crystal	symmetry	case	functional	result
barium iridium nickel oxide (Ba2IrNiO6)	No. 225	+3% biaxial strain in the (001) plane, other dimensions held	HSE06	mean NN distance 2.143 angstrom
SbSe2	P-3m1	sheet, 1 layer	r2SCAN+D3(BJ)	mean NN distance 2.767 angstrom; vertical height h between the lowest and highest atoms 3.304 angstrom; lattice parameter a 3.843 angstrom
GaAl2PAs2	Immm	(100) surface, 5.4 Å film	r²SCAN	mean NN distance 2.517 angstrom; slab thickness between the outermost nuclei 3.682 angstrom; smallest interatomic separation 2.419 angstrom
indium telluride (In7Te10)	No. 155	+1.5% biaxial strain in the (0001) plane, other dimensions held	r²SCAN	mean NN distance 2.795 angstrom; minimum first-shell coordination distance d_min of Te 2.744 angstrom; d_max from Te to its first coordination shell 2.877 angstrom
AuAg2Bi4 intermetallic	No. 12	on the lattice of AuAg2Sn4	PBEsol	mean NN distance 2.833 angstrom; average distance from the Bi site to its first coordination shell 2.977 angstrom
La3Pd4Cu4 intermetallic	No. 71	+1.5% uniaxial strain along [100], other dimensions held	r²SCAN	mean NN distance 2.710 angstrom; minimum first-shell coordination distance d_min of La 3.031 angstrom; d_max from La to its first coordination shell 3.212 angstrom
BaSr2Cd intermetallic	No. 139	on the lattice of BaSr2Zn	r²SCAN	mean NN distance 3.646 angstrom; average of the 8 shortest interatomic distances from the Cd site 3.511 angstrom
Ag2CuAl3 intermetallic	No. 123	on the lattice of Rh2CuAl3	r²SCAN	mean NN distance 2.550 angstrom; average of the 8 shortest interatomic distances from the Ag site 2.625 angstrom
Be2Hf	P6/mmm	(11-20) surface, 15.1 Å film	r²SCAN	mean NN distance 2.332 angstrom; slab thickness between the outermost nuclei 13.13 angstrom; smallest interatomic separation 2.157 angstrom
Si7C	No. 25	-2.4% uniaxial strain along [100], other dimensions held	r²SCAN	mean NN distance 2.124 angstrom; minimum first-shell coordination distance d_min of Si 1.931 angstrom; d_max from Si to its first coordination shell 2.391 angstrom
Au4AgGa intermetallic	No. 65	on the lattice of Au4CuGa	r²SCAN	mean NN distance 2.759 angstrom; average of the 12 shortest interatomic distances from the Ag site 2.815 angstrom
WIr2Ga intermetallic	-	(110) surface slab, about 10 Å thick, with In for the outermost Ga	PBEsol	mean NN distance 2.605 angstrom; vertical height h between the lowest and highest atoms 9.380 angstrom; nearest-neighbour separation between a substitutional atom and the host film 2.793 angstrom